Calculated properties

Within GGA-PBEsol, Ga5AlCo2Ti4 in I4mm is found to have a unit cell volume of 334.6 Å³ and a number of formula units Z of 2.
In4AuCo2Ti4 in P2/m was studied in GGA-PBEsol, where its unit cell volume equals 187.3 Å³ and its number of formula units Z equals 1.
Within r2SCAN meta-GGA, MnNa2H6 in Fm-3m is found to have a unit cell volume (Z = 4) of 387.6 Å³.
SrRhSn in P4/nmm was studied in HISS, where its unit cell volume (6 atoms) equals 153.7 Å³ and its volume per atom equals 25.62 Å³.
In9Ni2K in P6/mmm was studied in r2SCAN meta-GGA, where its unit cell volume equals 287.2 Å³, its number of formula units Z equals 1 and its volume per atom equals 23.93 Å³.
WSeTe in R3m was studied in PET-OMat-S+D3(BJ) (machine-learned potential), where its unit cell volume (hexagonal axes, 9 atoms) equals 199.5 Å³.
Within r2SCAN meta-GGA, GaTi3C in Pm-3m is found to have a unit cell volume of 71.25 Å³ and a number of formula units Z of 1.
dithionitronium hexafluoroarsenate in C2/m was studied in r2SCAN+D4, where its unit cell volume equals 309.6 Å³ and its number of formula units Z equals 2.
AuSr2SbO6 in C2/m was studied in HSE06 hybrid DFT, where its unit cell volume (Z = 2) equals 285.7 Å³.
β-dichromium nitride in P-31m was studied in r2SCAN meta-GGA, where its unit cell volume (9 atoms) equals 85.22 Å³.
Within GGA-PBEsol, Ba4Ge3O10 in I4/mmm is found to have a unit cell volume of 442.7 Å³ and a number of atoms in the cell of 34.
Within r2SCAN meta-GGA, MnFeSi2As2 in C2/m is found to have a unit cell volume (12 atoms) of 196.8 Å³ and a volume per atom of 16.40 Å³.
Within r2SCAN meta-GGA, silver cobalt oxide in R-3m is found to have a unit cell volume (hexagonal axes, 12 atoms) of 124.4 Å³.
Pb3Au6Nb2Ta in Cmmm was studied in DFT-LDA, where its unit cell volume (Z = 2) equals 458.9 Å³.
CuSi2P3 in Cc was studied in HSE06 hybrid DFT, where its unit cell volume (Z = 4) equals 430.6 Å³.
Within r2SCAN meta-GGA, CuPt6IrSi4 in P-43m is found to have a unit cell volume of 181.6 Å³, a number of formula units Z of 1 and a volume per atom of 15.13 Å³.
Within GGA-PBEsol, AlGaSc3N5 in I4mm is found to have a unit cell volume (20 atoms) of 207.4 Å³ and a volume per atom of 10.37 Å³.
Within r2SCAN+rVV10, Hf7PtBa4Ra4O24 in P3m1 is found to have a unit cell volume (40 atoms) of 595.6 Å³ and a volume per atom of 14.89 Å³.
AuKTe in Pmma was studied in r2SCAN meta-GGA, where its unit cell volume equals 219.0 Å³ and its number of formula units Z equals 2.
Cs2KMnF6 in Fm-3m was studied in r2SCAN+rVV10, where its unit cell volume equals 719.6 Å³, its number of atoms in the cell equals 40 and its volume per atom equals 17.99 Å³.
Within GGA-PBEsol, Sn3TiS8 in R-3m is found to have a unit cell volume (hexagonal axes) of 801.3 Å³ and a number of formula units Z of 3.
Ba6Mo5O24As in P-1 was studied in r2SCAN+U, where its unit cell volume (72 atoms) equals 1201 Å³.
Ca2Ir2Si in C2/c was studied in r2SCAN meta-GGA, where its unit cell volume equals 403.8 Å³, its number of atoms in the cell equals 20 and its volume per atom equals 20.19 Å³.
Within r2SCAN meta-GGA, Ni8PtCo4 in C2/m is found to have a unit cell volume of 286.5 Å³ and a number of formula units Z of 2.